Computed values

Q: What does LDA give for wurtsalt ZnZrN2 [P3m1]?
A: The volume of the conventional unit cell is 46.56 Å³ and the number of atoms in the cell is 4.

Task: estimate the PBE result for NiPt [R-3m].
Answer: volume of the conventional unit cell (hexagonal axes) 81.40 Å³, number of formula units Z 3 and volume per atom 13.57 Å³

Q: What does r2SCAN+rVV10 give for CsLiMoO4 [R3]?
A: The volume of the conventional unit cell (hexagonal axes, Z = 3) is 414.5 Å³ and the volume per atom is 19.74 Å³.

Task: estimate the r2SCAN result for BaLa3O3 [Pm].
Answer: volume of the conventional unit cell (Z = 10) 1821 Å³ and volume per atom 26.02 Å³

Task: estimate the SevenNet-0 (machine-learned potential) result for Co3Ni2 [R-3m].
Answer: volume of the conventional unit cell (hexagonal axes) 163.1 Å³, number of formula units Z 3 and volume per atom 10.87 Å³

Q: What does r2SCAN give for Cs2HBr3Cl2 [R-3m]?
A: The volume of the conventional unit cell (hexagonal axes, 24 atoms) is 795.8 Å³ and the volume per atom is 33.16 Å³.

Task: estimate the r2SCAN result for TiO2 [Pn-3m].
Answer: volume of the conventional unit cell 74.70 Å³, number of formula units Z 2 and volume per atom 12.45 Å³

Task: estimate the PET-OMAD-S (machine-learned potential) result for In2Al3As4Sb [Cm].
Answer: volume of the conventional unit cell 521.2 Å³ and number of atoms in the cell 20

Task: estimate the r2SCAN result for YInSn [Cmcm].
Answer: volume of the conventional unit cell (Z = 4) 315.6 Å³ and volume per atom 26.30 Å³

Task: estimate the r2SCAN result for MnCo4B2P [I4/mcm].
Answer: volume of the conventional unit cell (32 atoms) 304.0 Å³ and volume per atom 9.500 Å³

Q: What does PBEsol give for CaCuAu3Al8 [C2/m]?
A: The volume of the conventional unit cell (Z = 2) is 435.1 Å³ and the volume per atom is 16.73 Å³.

Task: estimate the PET-OMAD-S+D3(BJ) (machine-learned potential) result for Cd3ZnTe2Se2 [Amm2].
Answer: volume of the conventional unit cell (16 atoms) 456.3 Å³